{"formula": "orthorhombic Cd2ZnSe3 (132)", "sg": "Imm2", "case": "terminated by Se over Cd2ZnSe, from the bulk band edges", "xc": "r²SCAN+rVV10", "surface ionization potential [eV]": 5.9}
{"formula": "monoclinic Al4Zr2C5", "sg": "C2/m", "case": "Se(C) (next to 6 Zr), site fraction 1/15", "xc": "r²SCAN+SOC", "D(E) averaged from about 0.4 eV below to about 0.4 eV above EF [states/eV per atom]": 0.140}
{"formula": "tetragonal LiZn2BS4", "sg": "I-4", "xc": "HSE06 hybrid DFT", "formation energy [eV/atom]": -0.9}
{"formula": "Zn2GaAl2", "sg": "C2/m", "xc": "r2SCAN meta-GGA", "volume-normalised absorption cross-section of a small spherical particle in water over 400–700 nm [μm²/μm³]": 3.5, "volume-normalised absorption cross-section of a small spherical particle in water over 700–1350 nm [μm²/μm³]": 1.0}
{"formula": "HgCr4Se8", "sg": "F-43m", "xc": "r2SCAN meta-GGA", "DOS at the Fermi level (SOC included) [per eV per atom]": 0.23}
{"formula": "MoSb2O6", "sg": "P-1", "xc": "r²SCAN with spin–orbit coupling", "undoped electrical conductivity over relaxation time at 900 K [×10¹⁸ per Ω m s]": 0.00019}
{"formula": "orthorhombic CuMg14AlO16", "sg": "Pmmm", "xc": "r2SCAN meta-GGA", "energy above the convex hull [meV per atom]": 55, "energy of cohesion [eV/atom]": 5.24, "ρ_calc [g cm⁻³]": 3.84}
{"formula": "tetragonal CaPd2SiP", "sg": "I4mm", "xc": "r2SCAN meta-GGA", "formation energy [eV/atom]": -0.9}
{"formula": "Cs5Nb2S4Cl9", "sg": "Immm", "case": "S vacancy", "xc": "r²SCAN+rVV10 with HSE06 band edges", "unpaired electron count at charge 0": 0.00, "unpaired electron count at charge -1": 1}
{"formula": "tetragonal Ca2ScPt3Ge4", "sg": "P-4m2", "xc": "r2SCAN meta-GGA", "absolute value of the nuclear quadrupole coupling constant of scandium [MHz]": 4.85, "highest nuclear quadrupole resonance frequency of scandium [MHz]": 1.04}
{"formula": "monoclinic ZrW2O8", "sg": "C2/m", "xc": "HSE06+BSE", "binding energy Eb of the lowest-energy direct exciton [eV]": 1.352, "optical gap (lowest bright exciton) [eV]": 3.688, "n_BSE(589 nm)": 2.063}
{"formula": "tetragonal TlScSe4", "sg": "P4/nbm", "xc": "r2SCAN meta-GGA", "non-SOC r2SCAN band gap [eV]": 0.37}
{"formula": "LiCmO2", "sg": "P21/c", "xc": "r2SCAN meta-GGA", "formation energy [eV/atom]": -2.9}
{"formula": "interface of LaGaO3 with KTaO3, (001) orientation, at the in-plane lattice constant of LaGaO3", "xc": "a dielectric-dependent hybrid with spin–orbit coupling", "band offset VBM(LaGaO3) − VBM(KTaO3) [eV]": 0.126, "theoretical bandgap of LaGaO3 [eV]": 5.822, "theoretical bandgap of KTaO3 [eV]": 3.861}
{"formula": "cubic BaTiO3", "xc": "MS2", "C33 [GPa]": 316, "C44 [GPa]": 130, "C66 [GPa]": 130, "lab value": "C44 119 GPa (cubic)"}
{"formula": "rhombohedral Fr2HCl", "sg": "R-3m", "xc": "PET-MAD-S 1.6 (machine-learned potential)", "C44 [GPa]": 6.42, "VRH Poisson's ratio": 0.271, "aggregate compressional wave velocity VP [km s⁻¹]": 1.969, "polycrystalline transverse sound velocity [km s⁻¹]": 1.103, "θD^el [K]": 109.2}
{"formula": "orthorhombic Ti5MnFe6", "sg": "Immm", "xc": "r2SCAN meta-GGA", "unscreened plasma frequency [eV]": 3.63, "RMS Fermi velocity [×10⁵ m/s]": 2.77, "ρλ [×10⁻¹⁶ Ω m²]": 12.1, "minimum unscreened plasma frequency [eV]": 3.36, "maximum Drude plasma frequency [eV]": 3.98, "ρλ product along the best axis [×10⁻¹⁶ Ω m²]": 10.5}
{"formula": "NaErO2", "sg": "C2/c", "case": "Zr on Er's site, site 4e at 0 0.31 0.25, in the growth that favours it most", "xc": "r²SCAN with HSE06 band edges", "remark": "further charges may be stable", "midgap formation energy [eV]": -0.92}
{"formula": "orthorhombic ScGe2", "sg": "Cmcm", "xc": "r2SCAN meta-GGA", "volume [Å3/atom]": 18}
{"formula": "tetragonal SrGe2P2", "sg": "P4_2mc", "case": "600 K", "xc": "r2SCAN meta-GGA", "frequency ω at which the normalized cumulative κL reaches 50% [1/cm]": 37, "frequency ω at which the normalized cumulative κL reaches 90% [1/cm]": 118}
{"formula": "cubic MgNbRuAl (110)", "sg": "F-43m", "case": "d_slab = 8.8 Å", "xc": "r2SCAN meta-GGA", "mean distance to the closest neighbouring atom [Å]": 2.602, "vertical distance between the film's topmost and bottommost nuclei [Å]": 8.268, "minimum nearest-neighbour distance [Å]": 2.517}
{"formula": "orthorhombic BAl2P3", "sg": "Immm", "xc": "DFT (PBEsol)", "remark": "doubtful: it relaxed to a cell whose proportions differ from the given one's by over 8%; without LO-TO splitting", "highest phonon wavenumber at q = 0 (without LO–TO splitting) [1/cm]": 385}
{"formula": "trigonal Ba2(BO3)Br", "sg": "P-3m1", "case": "Se(Br)", "xc": "r²SCAN with HSE06 band edges", "remark": "further charges may be stable", "zero-phonon line for electron capture in charge state 0 [eV]": 3.50, "Franck–Condon shift for electron capture at charge 0 [eV]": 0.72, "mean phonon energy Eph for capture of an electron by the 0 charge state [meV]": 33, "lower bound on the HR factor for electron capture at charge 0": 22.0, "configuration-coordinate crossing-point barrier for electron capture by the 0 charge state [eV]": 2.69, "PL peak position for radiative electron capture by the 0 charge state [eV]": 2.78}
{"formula": "crystalline Hf3WN4/a-HfO2, with 7 interfacial O atoms per nm²", "xc": "r²SCAN with HSE06 band edges", "remark": "a learned potential made the glass; doubtful", "hole barrier height [eV]": 3.329}